Simulation summary

## MgTi₂Ni₃ [P4/mmm]
r2SCAN results
number of 3d electrons per titanium atom in filled states: 3.0
centre of gravity of the occupied Ti 3d states with respect to the Fermi energy: -2.42 eV
number of 3d electrons per nickel atom in filled states: 8.8
centre of gravity of the occupied Ni 3d states with respect to the Fermi energy: -2.39 eV

## C₇H₃N₂O₆Rb [C2/c]
r2SCAN+rVV10 results
number of 2p electrons per nitrogen atom in filled states: 1.8
occupied N 2p band center relative to the valence band maximum: -7.96 eV
number of 1s electrons per hydrogen atom in filled states: 0.6
occupied H 1s band center relative to the valence band maximum: -5.83 eV